Simulation summary

At the r2SCAN + SOC level, Cu$_2$CdSiTe$_2$Se$_2$ in Fmm2, no. 42 (remark: The undoped crystal's own electrons and holes change the coefficient by 10 μV/K or more up to 10¹⁸ per cm³ at 600 K and up to 10¹⁹ at 900 K, and the second set's often at heavier doping and lower temperature too. Those values, of which some even have their sign reversed, hang on the gap, and on giving electrons and holes the same relaxation time. r2SCAN usually makes a gap too narrow. HSE06 gives these bands a gap of 1.08 eV) shows a thermoelectric power of the undoped crystal at 300 K of -501 μV/K, a thermoelectric power of the undoped crystal at 600 K of -280 μV/K and a thermoelectric power of the undoped crystal at 900 K of -199 μV/K. At the HSE06 + SOC level, Ag$_2$SnTe$_3$ in Cmc2$_1$, no. 36 shows an undoped c-axis Seebeck coefficient at 300 K of -430 μV/K, an undoped c-axis Seebeck coefficient at 600 K of -225 μV/K and an undoped c-axis Seebeck coefficient at 900 K of -100 μV/K. According to HSE06 + SOC, Sr$_2$Ca$_2$Bi$_2$Se in I4/mmm, no. 139 has a thermoelectric power of the undoped crystal at 900 K of -160 μV/K. According to HSE06 + SOC, GeAsP in P2$_1$, no. 4 has a thermoelectric power of the undoped crystal at 900 K of -218 μV/K. According to HSE06 + SOC, chalcopyrite silver indium diselenide has a Seebeck tensor component S$_{aa}$ at 600 K without doping of -572 μV/K, a Seebeck tensor component S$_{aa}$ at 900 K without doping of -383 μV/K, an undoped c-axis Seebeck coefficient at 600 K of -530 μV/K and an undoped c-axis Seebeck coefficient at 900 K of -370 μV/K. At the r2SCAN + SOC level, Y$_2$CuInS$_4$ in Cmcm, no. 63 (remark: The undoped crystal's own electrons and holes change the coefficient by 10 μV/K or more up to 10¹⁸ per cm³ at 900 K, and the second set's often at heavier doping and lower temperature too. Those values hang on the gap, and on giving electrons and holes the same relaxation time. r2SCAN usually makes a gap too narrow. HSE06 gives these bands a gap of 1.35 eV) shows a Seebeck tensor component S$_{aa}$ at 600 K without doping of -337 μV/K, a Seebeck tensor component S$_{aa}$ at 900 K without doping of -276 μV/K, an intrinsic b-axis thermopower at 600 K of 166 μV/K, an intrinsic b-axis thermopower at 900 K of 62 μV/K, an undoped c-axis Seebeck coefficient at 600 K of 506 μV/K and an undoped c-axis Seebeck coefficient at 900 K of 439 μV/K. According to HSE06 + SOC, monoclinic Cu$_2$SiS$_3$ in Cc, no. 9 has a thermoelectric power of the undoped crystal at 900 K of -273 μV/K. At the r2SCAN + SOC level, NbO$_2$I in Pnma, no. 62 (remark: The undoped crystal's own electrons and holes change the coefficient by 10 μV/K or more up to 10¹⁸ per cm³ at 900 K, and the second set's often at heavier doping and lower temperature too. Those values hang on the gap, and on giving electrons and holes the same relaxation time. r2SCAN usually makes a gap too narrow. HSE06 gives these bands a gap of 1.67 eV) shows a thermoelectric power of the undoped crystal at 600 K of -69 μV/K and a thermoelectric power of the undoped crystal at 900 K of -33 μV/K. At the HSE06 + SOC level, BaAg2GeS4 in I-42m shows a Seebeck tensor component S$_{aa}$ at 900 K without doping of -410 μV/K and an undoped c-axis Seebeck coefficient at 900 K of -454 μV/K. At the r2SCAN + SOC level, NdCuW$_2$O$_8$ in P$\bar{1}$, no. 2 (remark: The undoped crystal's own electrons and holes change the coefficient by 10 μV/K or more up to 10¹⁸ per cm³ at 900 K, and the second set's often at heavier doping and lower temperature too. Those values hang on the gap, and on giving electrons and holes the same relaxation time. r2SCAN usually makes a gap too narrow. In the DFT code and without spin-orbit coupling, HSE06 gives these bands a gap of 2.52 eV) shows an intrinsic thermopower along the most conductive direction at 900 K of -520 μV/K, an intrinsic S at T = 900 K along the principal axis with the second-largest σ of -799 μV/K and an intrinsic Seebeck coefficient along the least conductive principal axis at 900 K of -184 μV/K. According to r2SCAN + SOC, Zn$_2$OS in I$\bar{4}$2d, no. 122 has a thermoelectric power of the undoped crystal at 900 K of -780 μV/K. According to r2SCAN + SOC, CaAgBi in P6$_3$/mmc, no. 194 (remark: The undoped crystal's own electrons and holes change the coefficient by 10 μV/K or more up to 10²⁰ per cm³ at 300 K, up to 10²⁰ at 600 K and up to 10²⁰ at 900 K, and the second set's often at heavier doping and lower temperature too. Those values, of which some even have their sign reversed, hang on the overlap, and on giving electrons and holes the same relaxation time. r2SCAN can close a real gap. HSE06 gives these bands no gap) has a thermoelectric power of the undoped crystal at 300 K of -39 μV/K, a thermoelectric power of the undoped crystal at 600 K of -60 μV/K and a thermoelectric power of the undoped crystal at 900 K of -72 μV/K. According to r2SCAN + SOC, La$_2$ZnPdO$_6$ in P2$_1$/c, no. 14 has a thermoelectric power of the undoped crystal at 900 K of -700 μV/K. At the r2SCAN + SOC level, Cu$_4$TiTe$_4$ in I$\bar{4}$2m, no. 121 (remark: The undoped crystal's own electrons and holes change the coefficient by 10 μV/K or more up to 10¹⁹ per cm³ at 900 K, and the second set's often at heavier doping and lower temperature too. Those values hang on the gap, and on giving electrons and holes the same relaxation time. r2SCAN usually makes a gap too narrow. HSE06 gives these bands a gap of 1.47 eV) shows a Seebeck tensor component S$_{aa}$ at 600 K without doping of 167 μV/K, a Seebeck tensor component S$_{aa}$ at 900 K without doping of 183 μV/K, an undoped c-axis Seebeck coefficient at 600 K of -204 μV/K and an undoped c-axis Seebeck coefficient at 900 K of -70 μV/K. According to r2SCAN + SOC, La$_4$N$_2$S$_3$ in C2/m, no. 12 has an intrinsic thermopower along the most conductive direction at 900 K of -633 μV/K. According to r2SCAN + SOC, HgGeS in P3m1, no. 156 (remark: The undoped crystal's own electrons and holes change the coefficient by 10 μV/K or more up to 10¹⁸ per cm³ at 600 K and up to 10¹⁹ at 900 K, and the second set's often at heavier doping and lower temperature too. Those values hang on the gap, and on giving electrons and holes the same relaxation time. r2SCAN usually makes a gap too narrow. HSE06 gives these bands a gap of 0.94 eV) has a thermoelectric power of the undoped crystal at 600 K of -242 μV/K and a thermoelectric power of the undoped crystal at 900 K of -166 μV/K. At the r2SCAN + SOC level, Sr$_2$Pd$_3$O$_8$ in R$\bar{3}$m, no. 166 (remark: The undoped crystal's own electrons and holes change the coefficient by 10 μV/K or more up to 10¹⁸ per cm³ at 600 K and up to 10¹⁹ at 900 K, and the second set's often at heavier doping and lower temperature too. Those values, of which some even have their sign reversed, hang on the gap, and on giving electrons and holes the same relaxation time. r2SCAN usually makes a gap too narrow. HSE06 gives these bands a gap of 2.35 eV) shows a Seebeck tensor component S$_{aa}$ at 600 K without doping of -253 μV/K, a Seebeck tensor component S$_{aa}$ at 900 K without doping of -184 μV/K, an undoped c-axis Seebeck coefficient at 600 K of 29 μV/K and an undoped c-axis Seebeck coefficient at 900 K of -19 μV/K. According to HSE06 + SOC, Li$_4$SrP$_2$ in R$\bar{3}$m, no. 166 has a thermoelectric power of the undoped crystal at 900 K of -215 μV/K. At the HSE06 + SOC level, CaZn2P2 in P-3m1 shows a thermoelectric power of the undoped crystal at 900 K of -155 μV/K. At the r2SCAN + SOC level, Ag$_2$BeSnTe$_4$ in I$\bar{4}$2m, no. 121 (remark: The undoped crystal's own electrons and holes change the coefficient by 10 μV/K or more up to 10²⁰ per cm³ at 300 K, up to 10²⁰ at 600 K and up to 10²¹ at 900 K, and the second set's often at heavier doping and lower temperature too. Those values, of which some even have their sign reversed, hang on the overlap, and on giving electrons and holes the same relaxation time. r2SCAN can close a real gap) shows a Seebeck tensor component S$_{aa}$ at 300 K without doping of -18 μV/K, a Seebeck tensor component S$_{aa}$ at 600 K without doping of -33 μV/K, a Seebeck tensor component S$_{aa}$ at 900 K without doping of -36 μV/K, an undoped c-axis Seebeck coefficient at 300 K of 58 μV/K, an undoped c-axis Seebeck coefficient at 600 K of 103 μV/K and an undoped c-axis Seebeck coefficient at 900 K of 136 μV/K. At the r2SCAN + SOC level, RhSbP in P21/c (remark: The undoped crystal's own electrons and holes change the coefficient by 10 μV/K or more up to 10¹⁸ per cm³ at 600 K and up to 10¹⁹ at 900 K, and the second set's often at heavier doping and lower temperature too. Those values hang on the gap, and on giving electrons and holes the same relaxation time. r2SCAN usually makes a gap too narrow. HSE06 gives these bands a gap of 0.71 eV) shows an intrinsic thermopower along the most conductive direction at 300 K of 215 μV/K, an intrinsic thermopower along the most conductive direction at 600 K of 207 μV/K, an intrinsic thermopower along the most conductive direction at 900 K of 179 μV/K, an intrinsic S at T = 300 K along the principal axis with the second-largest σ of 333 μV/K, an intrinsic S at T = 600 K along the principal axis with the second-largest σ of 216 μV/K and an intrinsic S at T = 900 K along the principal axis with the second-largest σ of 157 μV/K. At the HSE06 + SOC level, Cu$_2$ZnGeTe$_2$S$_2$ in C2, no. 5 shows a thermoelectric power of the undoped crystal at 600 K of -378 μV/K and a thermoelectric power of the undoped crystal at 900 K of -237 μV/K. At the r2SCAN + SOC level, rock-salt lead(II) telluride in Fm$\bar{3}$m, no. 225 (remark: The undoped crystal's own electrons and holes change the coefficient by 10 μV/K or more up to 10¹⁸ per cm³ at 300 K, up to 10¹⁹ at 600 K and up to 10²⁰ at 900 K, and the second set's often at heavier doping and lower temperature too. Those values hang on the gap, and on giving electrons and holes the same relaxation time. r2SCAN usually makes a gap too narrow. HSE06 gives these bands a gap of 0.19 eV) shows a thermoelectric power of the undoped crystal at 300 K of -29 μV/K, a thermoelectric power of the undoped crystal at 600 K of -17 μV/K and a thermoelectric power of the undoped crystal at 900 K of -1 μV/K. According to HSE06 + SOC, Pd$_3$Bi$_2$S$_2$ in C2/m, no. 12 has a thermoelectric power of the undoped crystal at 300 K of -5 μV/K, a thermoelectric power of the undoped crystal at 600 K of -9 μV/K and a thermoelectric power of the undoped crystal at 900 K of -12 μV/K. At the HSE06 + SOC level, SrCaGaGeN in P2$_1$/m, no. 11 shows an intrinsic thermopower along the most conductive direction at 300 K of 594 μV/K, an intrinsic thermopower along the most conductive direction at 600 K of 334 μV/K, an intrinsic thermopower along the most conductive direction at 900 K of 252 μV/K, an intrinsic S at T = 300 K along the principal axis with the second-largest σ of -453 μV/K, an intrinsic S at T = 600 K along the principal axis with the second-largest σ of -287 μV/K and an intrinsic S at T = 900 K along the principal axis with the second-largest σ of -223 μV/K. According to HSE06 + SOC, Ca2MgSbN in P4/mmm has a Seebeck tensor component S$_{aa}$ at 300 K without doping of -91 μV/K, a Seebeck tensor component S$_{aa}$ at 600 K without doping of -95 μV/K, a Seebeck tensor component S$_{aa}$ at 900 K without doping of -92 μV/K, an undoped c-axis Seebeck coefficient at 300 K of 194 μV/K, an undoped c-axis Seebeck coefficient at 600 K of 161 μV/K and an undoped c-axis Seebeck coefficient at 900 K of 142 μV/K. At the HSE06 + SOC level, BaAgAs in P6$_3$/mmc, no. 194 shows a thermoelectric power of the undoped crystal at 600 K of 149 μV/K and a thermoelectric power of the undoped crystal at 900 K of 127 μV/K. According to r2SCAN + SOC, Cu$_2$HgGeSe$_3$S in Cm, no. 8 (remark: The undoped crystal's own electrons and holes change the coefficient by 10 μV/K or more up to 10¹⁹ per cm³ at 300 K, up to 10²⁰ at 600 K and up to 10²⁰ at 900 K, and the second set's often at heavier doping and lower temperature too. Those values, of which some even have their sign reversed, hang on the gap, and on giving electrons and holes the same relaxation time. r2SCAN usually makes a gap too narrow. HSE06 gives these bands a gap of 0.58 eV) has an intrinsic Seebeck coefficient along the least conductive principal axis at 300 K of -100 μV/K, an intrinsic Seebeck coefficient along the least conductive principal axis at 600 K of -80 μV/K and an intrinsic Seebeck coefficient along the least conductive principal axis at 900 K of -90 μV/K. At the r2SCAN + SOC level, Ag$_3$Cu$_3$P$_2$S$_8$ in P1, no. 1 shows a thermoelectric power of the undoped crystal at 900 K of -506 μV/K. According to r2SCAN + SOC, CuScSb$_2$S$_5$ in Cmc2$_1$, no. 36 (remark: The undoped crystal's own electrons and holes change the coefficient by 10 μV/K or more up to 10¹⁸ per cm³ at 900 K, and the second set's often at heavier doping and lower temperature too. Those values hang on the gap, and on giving electrons and holes the same relaxation time. r2SCAN usually makes a gap too narrow. HSE06 gives these bands a gap of 1.53 eV) has a Seebeck tensor component S$_{aa}$ at 600 K without doping of -330 μV/K, a Seebeck tensor component S$_{aa}$ at 900 K without doping of -264 μV/K, an intrinsic b-axis thermopower at 600 K of -898 μV/K, an intrinsic b-axis thermopower at 900 K of -650 μV/K, an undoped c-axis Seebeck coefficient at 600 K of -71 μV/K and an undoped c-axis Seebeck coefficient at 900 K of -49 μV/K. According to r2SCAN + SOC, full-Heusler Fe$_2$NbAl (remark: The undoped crystal's own electrons and holes change the coefficient by 10 μV/K or more up to 10¹⁸ per cm³ at 600 K and up to 10²⁰ at 900 K, and the second set's often at heavier doping and lower temperature too. Those values hang on the gap, and on giving electrons and holes the same relaxation time) has a thermoelectric power of the undoped crystal at 300 K of -20 μV/K, a thermoelectric power of the undoped crystal at 600 K of 116 μV/K and a thermoelectric power of the undoped crystal at 900 K of 103 μV/K. According to r2SCAN + SOC, LiIrSn$_4$ in I4/mcm, no. 140 (remark: The undoped crystal's own electrons and holes change the coefficient by 10 μV/K or more up to 10²¹ per cm³ at 300 K, up to 10²¹ at 600 K and up to 10²¹ at 900 K, and the second set's often at heavier doping and lower temperature too. Those values, of which some even have their sign reversed, hang on the overlap, and on giving electrons and holes the same relaxation time. HSE06 gives these bands no gap) has a Seebeck tensor component S$_{aa}$ at 300 K without doping of -11 μV/K, a Seebeck tensor component S$_{aa}$ at 600 K without doping of -18 μV/K, a Seebeck tensor component S$_{aa}$ at 900 K without doping of -22 μV/K, an undoped c-axis Seebeck coefficient at 300 K of -26 μV/K, an undoped c-axis Seebeck coefficient at 600 K of -19 μV/K and an undoped c-axis Seebeck coefficient at 900 K of -10 μV/K.